DFT results

SnPb5SeTe2S3 in Pm
functional: PET-OMat-S (machine-learned potential)
unit cell volume (12 atoms): 378.3 Å³
volume per atom: 31.52 Å³

NiCo2TeO6 in R3
functional: r²SCAN+U
unit cell volume (hexagonal axes): 321.0 Å³
number of atoms in the cell: 30

Ga4AlN2P3 in R3m
functional: PET-OMAD-S (machine-learned potential)
volume of the unit cell (hexagonal axes): 492.1 Å³
number of formula units Z: 3

Fe$_{2}$GaZr in Pmma
functional: r2SCAN
unit cell volume (Z = 2): 121.8 Å³

Mg$_{2}$O$_{3}$Ta in P$\bar{3}$m1
functional: PBEsol
volume of the unit cell: 58.01 Å³
number of atoms in the cell: 6

Ag$_{2}$AlInSc$_{2}$ in Pm
functional: HSE06
conventional cell volume: 120.4 Å³
number of formula units Z: 1
volume per atom: 20.07 Å³

cubic CoLaO$_{3}$
functional: r2SCAN
cell volume: 55.43 Å³
number of atoms in the cell: 5
volume per atom: 11.09 Å³

Cs$_{2}$SnTe$_{3}$ in P$\bar{1}$
functional: r²SCAN+rVV10
cell volume: 559.7 Å³
number of formula units Z: 2
volume per atom: 46.64 Å³

Nb$_{3}$O$_{8}$Ta in Cmmm
functional: PBEsol
cell volume V: 279.9 Å³
number of formula units Z: 2

Ni3Sb2As2 in P21/c
functional: PET-OMat-S (machine-learned potential)
cell volume V (14 atoms): 244.1 Å³
volume per atom: 17.43 Å³

O$_{2}$Rb$_{2}$Zn in Cmcm
functional: r²SCAN+rVV10
unit cell volume (20 atoms): 417.4 Å³

RuTeZr in F$\bar{4}$3m
functional: AM05
unit-cell volume (12 atoms): 244.2 Å³
volume per atom: 20.35 Å³

Cs$_{2}$I$_{6}$InLi in P4/mmm
functional: PBE
unit cell volume (Z = 1): 447.4 Å³
volume per atom: 44.74 Å³

InNi$_{2}$U in Fm$\bar{3}$m
functional: MS0
unit cell volume (16 atoms): 257.2 Å³
volume per atom: 16.08 Å³

ordered Mg$_{0.6}$Hg$_{0.4}$S$_{0.8}$Se$_{0.2}$ in I$\bar{4}$m2
functional: r2SCAN
cell volume (20 atoms): 491.5 Å³

AlTi$_{3}$Zn$_{2}$ in Cmmm
functional: PBEsol
unit cell volume (Z = 2): 181.4 Å³

B$_{2}$O$_{6}$ScY in P$\bar{1}$
functional: r2SCAN
cell volume V (Z = 3): 306.0 Å³

ferroelectric P$_{2}$S$_{6}$Sn$_{2}$
functional: vdW-DF2
cell volume: 531.0 Å³
number of formula units Z: 2

Cs2PuO3 in Cmc21
functional: r2SCAN
volume of the conventional unit cell: 573.6 Å³
number of formula units Z: 4
volume per atom: 23.90 Å³

Ag3NbS3Te in R3m
functional: HSE06
unit cell volume (hexagonal axes, Z = 3): 710.1 Å³

Al$_{4}$AsGaN$_{2}$P$_{4}$ in Cm
functional: PBEsol
unit-cell volume (24 atoms): 412.1 Å³
volume per atom: 17.17 Å³

Ga$_{2}$HfRh$_{5}$Y$_{2}$ in P4/mbm
functional: r2SCAN
volume of the unit cell: 343.0 Å³
number of formula units Z: 2
volume per atom: 17.15 Å³

As$_{4}$Ga$_{3}$In$_{2}$P in R3m
functional: LDA
conventional cell volume (hexagonal axes): 714.7 Å³
number of formula units Z: 3

GeO$_{2}$ in Pa$\bar{3}$
functional: HSE06
unit cell volume: 102.5 Å³
number of atoms in the cell: 12

CuF$_{3}$Fr in C2/c
functional: HSE06
volume of the unit cell (20 atoms): 404.2 Å³

CuLaOS in P4/nmm
functional: PBEsol
conventional cell volume (8 atoms): 129.8 Å³
volume per atom: 16.23 Å³

Ag$_{2}$Cs$_{2}$F$_{5}$ in P4/mmm
functional: r²SCAN+rVV10
conventional cell volume: 172.1 Å³
number of formula units Z: 1

S$_{2}$Se$_{4}$SnTiZr in Cm
functional: LDA
cell volume V: 399.3 Å³
number of formula units Z: 2

Ag$_{3}$CMg in Pm$\bar{3}$m
functional: RPBE
unit-cell volume (5 atoms): 85.23 Å³

In$_{5}$Sb$_{3}$Te$_{3}$ in Pmm2
functional: PET-OMat-S (machine-learned potential)
conventional cell volume: 419.2 Å³
number of formula units Z: 1

I$_{2}$Na$_{4}$S in I4/mmm
functional: HSEsol
unit cell volume: 442.7 Å³
number of atoms in the cell: 14

VPd3Cu2 in P4/mmm
functional: PET-MAD-S 1.6 (machine-learned potential)
volume of the conventional unit cell: 81.07 Å³
number of formula units Z: 1